Calculated properties

Task: estimate the DFT-r2SCAN result for orthorhombic Pt₅Zr (Cmmm) (remark: metallic, and in good metals electrons carry most of the heat).
Answer: B/G 2.85, speed of sound (longitudinal) 4.39 km/s, S-wave velocity V_S 2.14 km/s, mean sound velocity v_m 2.41 km/s, Θ_D 285 K and theoretical minimum κ_L 0.76 W m-1 K-1